Computed values

We ran HSE06 hybrid DFT on CeFe2Br8 (#12) and found that its calculated E<sub>gap</sub> is 0.5 eV.

We ran r²SCAN+SOC on trigonal Y<sub>3</sub>AsS<sub>2</sub> (P-3m1) and found that its electronic DOS in a window of about ±0.2 eV centered on the Fermi energy is 0.364 states/eV per atom.

When TiVAl4B12 (P6mm) is calculated with r2SCAN meta-GGA, the cell volume per atom is 8 Å³ per atom.

We ran r²SCAN+U on Ca2W3O8 (Cm) and found that its stiffness matrix element C<sub>46</sub> is 8.8 GPa.

When orthorhombic Mg<sub>3</sub>Zn<sub>2</sub>Cu (Cmmm) is calculated with DFT-LDA, the electronic DOS in a window of about ±0.2 eV centered on the Fermi energy is 0.291 states/eV per atom.

When monoclinic Cu<sub>2</sub>ZnTeO<sub>6</sub> (C2/c) is calculated with r2SCAN meta-GGA, the magnetic transition temperature from mean-field theory (MFT) is 167 K and the Curie–Weiss temperature is -134 K.

When electrons in monoclinic SrVO<sub>2</sub>(PO<sub>4</sub>) (P2<sub>1</sub>/c) is calculated with HSE06+SOC (remark: The electrons are so heavy that they may hop rather than move in bands, which the calculation assumes), the Seebeck coefficient (1e+18 cm⁻³ doping, 600 K) is -777 μV K⁻¹, the Seebeck coefficient (1e+19 cm⁻³ doping, 600 K) is -579 μV K⁻¹, the Seebeck coefficient (1e+20 cm⁻³ doping, 600 K) is -380 μV K⁻¹ and the Seebeck coefficient (1e+21 cm⁻³ doping, 600 K) is -182 μV K⁻¹.

We ran r2SCAN meta-GGA on Ba5LaPt4 (C2/m) and found that its stiffness matrix element C<sub>44</sub> is 12.3 GPa, its stiffness matrix element C<sub>55</sub> is 10.1 GPa, its stiffness matrix element C<sub>66</sub> is 12.6 GPa, its stiffness matrix element C<sub>15</sub> is 2.1 GPa, its stiffness matrix element C<sub>25</sub> is -2.3 GPa and its stiffness matrix element C<sub>35</sub> is -3.4 GPa.

We ran r2SCAN meta-GGA on trigonal La<sub>2</sub>Ga<sub>6</sub>Al (P-3m1) and found that its ω<sub>p</sub> is 4.33 eV, its r.m.s. Fermi speed is 7.31 ×10⁵ m/s, its ρ<sub>0</sub> × λ is 20.6 ×10⁻¹⁶ Ω m², its minimum plasma energy ħω_p is 3.38 eV, its plasma frequency along the direction where it is highest is 4.73 eV and its resistivity scaling figure of merit ρλ for the best axis is 17.1 ×10⁻¹⁶ Ω m².

We ran a search for hops corrected in HSE06 (with a learned potential, which alone relaxed some or all structures) on Ba2In2O5 (Ima2) (ion: Cu, by: interstitial, directions: 1) (remark: here with no correction for the supercell's size) and found that its HSE06 migration barrier of interstitial Cu along the lowest-energy path is 0.768 eV.

When trigonal CrTeS (P3m1) is calculated with r²SCAN+rVV10 (remark: metallic, and in good metals electrons carry most of the heat), the bulk/shear modulus ratio is 2.48, the P-wave velocity V<sub>P</sub> is 3.33 km s⁻¹, the transverse speed of sound is 1.71 km s⁻¹, the average speed of sound is 1.91 km s⁻¹, the characteristic Debye temperature Θ is 203 K and the minimal lattice thermal conductivity (k<sub>min</sub>) is 0.48 W m-1 K-1.

We ran r2SCAN meta-GGA on rhombohedral NaErS<sub>2</sub> (R-3m) and found that its stiffness matrix element C<sub>11</sub> is 121 GPa, its stiffness matrix element C<sub>12</sub> is 29.8 GPa, its stiffness matrix element C<sub>13</sub> is 25.1 GPa, its stiffness matrix element C<sub>33</sub> is 75.3 GPa, its stiffness matrix element C<sub>44</sub> is 29.0 GPa and its stiffness matrix element C<sub>14</sub> is 5.2 GPa.

When holes in monoclinic hafnium disulfide (P2<sub>1</sub>/m) is calculated with r²SCAN+SOC, the Seebeck coefficient (1e+18 cm⁻³ doping, 300 K) is 522 μV K⁻¹, the Seebeck coefficient (1e+19 cm⁻³ doping, 300 K) is 327 μV K⁻¹, the Seebeck coefficient (1e+20 cm⁻³ doping, 300 K) is 157 μV K⁻¹ and the Seebeck coefficient (1e+21 cm⁻³ doping, 300 K) is 77 μV K⁻¹.

When P on Si's site in beta-Si3N4 (P63/m) is calculated with HSE06 hybrid DFT (remark: some electrons of P_Si(-3) may be the host's own), the E(−/3−) - E<sub>VBM</sub> is 4.99 eV and the E<sub>CBM</sub> - E(−/3−) is 0.79 eV.

When orthorhombic Ta<sub>2</sub>PdTe<sub>5</sub> (Cmcm) is calculated with r²SCAN+rVV10, the reflectivity at 450 nm is 40 %, the reflectivity at 550 nm is 41 %, the reflectivity at 633 nm is 38 % and the reflectivity at 650 nm is 38 %.

We ran r²SCAN+rVV10 on a film of TaN(10-11) (P-62m) on BeS(100), fit 2 and found that its shortest interfacial contact distance is 1.58 Å and its interface dipole potential is -0.400 eV.

We ran r2SCAN meta-GGA on hexagonal Y<sub>3</sub>Ir<sub>9</sub>Sn<sub>3</sub>Si<sub>2</sub> (P-62m) and found that its CIE L* is 78, its color coordinate a* is 1, its CIELAB b* (+ yellow, − blue) is 6 and its chroma (C*<sub>ab</sub>) is 6.

When rhombohedral CaHf(BO<sub>3</sub>)<sub>2</sub> (R-3) is calculated with HSE06 hybrid DFT, the calculated minimum direct band gap is 7.00 eV and the calculated SOC-corrected band gap is 6.99 eV.

When a (100)-oriented cubic Sc<sub>3</sub>GaB surface (Pm-3m) is calculated with DFT (PBEsol), the specific surface energy is 1.2 J m⁻².

We ran r2SCAN meta-GGA on tetragonal Zr<sub>3</sub>Pd<sub>4</sub>Bi<sub>2</sub>Sb<sub>2</sub> (I-42m) (600 K) and found that its phonon thermal conductivity (κ<sub>ph</sub>) is 3.1 W m-1 K-1, its isotopically pure κ<sub>ph</sub> is 3.1 W m-1 K-1, its lattice thermal conductivity including grain-boundary scattering (100 nm grains) is 1.9 W m-1 K-1, its lattice component of thermal diffusivity is 1.8 mm²/s, its isochoric volumetric heat capacity is 1.74 MJ/(m³ K) and its heat-capacity-weighted anharmonic linewidth-to-frequency ratio in percent is 1.4.

We ran r2SCAN meta-GGA on tetragonal Ba<sub>2</sub>Hf<sub>2</sub>Ge<sub>3</sub>O<sub>12</sub> (I4<sub>1</sub>/acd) and found that its magnetic moment per atom is 0.0 Bohr magnetons per atom.

We ran r2SCAN meta-GGA on Ba4Ti3O10 (C2/c) and found that its B<sub>0</sub> is 55 GPa.

We ran r2SCAN meta-GGA on CaZn2In (Fm-3m) and found that its λ<sub>dip</sub> (reflectance) is 440 nm and its reflectivity at the bottom of the spectral dip is 58 %.

When B2 LaMg is calculated with r2SCAN meta-GGA (remark: metallic, and in good metals electrons carry most of the heat), the carrier thermal conductivity at 300 K according to the Wiedemann–Franz law is 12 W m-1 K-1, the bulk/shear modulus ratio is 1.62, the P-wave velocity V<sub>P</sub> is 3.83 km s⁻¹, the transverse speed of sound is 2.22 km s⁻¹, the average speed of sound is 2.47 km s⁻¹, the characteristic Debye temperature Θ is 233 K and the minimal lattice thermal conductivity (k<sub>min</sub>) is 0.46 W m-1 K-1.